| Compound | Symmetry | System | Theory | Remark | Result |
|---|---|---|---|---|---|
| cubic Y2O3 | Ia-3 | Ca on Y's site next to Si on Y's site | hybrid DFT (HSE06) | the host may rearrange around Ca_Y–Si_Y(+2) | binding energy (positive if they attract) (Ca_Y(0) + Si_Y(+2) → Ca_Y–Si_Y(+2)) 0.91 eV |
| KAg2CuCl6 | P1 | - | r²SCAN+U+rVV10 | - | states at the Fermi level per eV per atom of its element (Ag 4d) 0.56; states at the Fermi level per eV per atom of its element (Cu 3d) 0.050; states at the Fermi level per eV per atom of its element (Cl 3p) 0.29 |
| CsPuI6 | P-1 | - | r²SCAN+U | - | volume 49 Å³/atom |
| non-crystalline AsTeSe (atomic ratio As:Te:Se = 5:58:37) | - | - | r²SCAN+rVV10 | a learned potential made the glass | mean Born charge (As) 1.68 e; mean Born charge (Se) -1.23 e; mean Born charge (Te) 0.63 e |